{"formula": "CaMgIr", "sg": "P-62m, hexagonal", "case": "193Ir Mössbauer spectrum", "xc": "r2SCAN", "mean isomer shift δ with respect to metallic iridium [mm/s]": 1.60}
{"formula": "MgTi2MnIr2Al2", "sg": "P-4m2, tetragonal", "case": "193Ir Mössbauer spectrum", "xc": "r2SCAN", "mean isomer shift δ with respect to metallic iridium [mm/s]": 1.00}
{"formula": "WCrIr6", "sg": "P-6m2, hexagonal", "case": "193Ir Mössbauer spectrum", "xc": "r2SCAN", "mean isomer shift δ with respect to metallic iridium [mm/s]": 0.49}
{"formula": "Ir3CuGa4", "sg": "I4/mmm, tetragonal", "case": "193Ir Mössbauer spectrum", "xc": "r2SCAN", "mean isomer shift δ with respect to metallic iridium [mm/s]": -0.85}
{"formula": "AlIr2O6", "sg": "P321, trigonal", "case": "193Ir Mössbauer spectrum", "xc": "r2SCAN", "mean isomer shift δ with respect to metallic iridium [mm/s]": -0.76}
{"formula": "ScIr4B", "sg": "P6/mmm, hexagonal", "case": "193Ir Mössbauer spectrum", "xc": "r2SCAN", "mean isomer shift δ with respect to metallic iridium [mm/s]": 0.44}
{"formula": "CrFeIr6", "sg": "P4/mmm, tetragonal", "case": "193Ir Mössbauer spectrum", "xc": "r2SCAN", "mean isomer shift δ with respect to metallic iridium [mm/s]": 0.51}
{"formula": "ZrVIr", "sg": "Amm2, orthorhombic", "case": "193Ir Mössbauer spectrum", "xc": "r2SCAN", "mean isomer shift δ with respect to metallic iridium [mm/s]": 1.68}